Task: estimate the DFT (r2SCAN) result for Nb$_4$NiSi (space group #124).
Answer: median phonon energy weighted by contribution to the resistivity at 77 K 16 meV

Task: estimate the DFT (r2SCAN) result for rammelsbergite (NiAs$_2$).
Answer: median phonon energy weighted by contribution to the resistivity at 77 K 15 meV

Task: estimate the DFT (r2SCAN) result for Sc$_3$Se$_2$S$_2$ (space group #12).
Answer: median phonon energy weighted by contribution to the resistivity at 77 K 20 meV

Task: estimate the DFT (r2SCAN) result for LaIr3B2 (space group P6/mmm).
Answer: median phonon energy weighted by contribution to the resistivity at 77 K 6.4 meV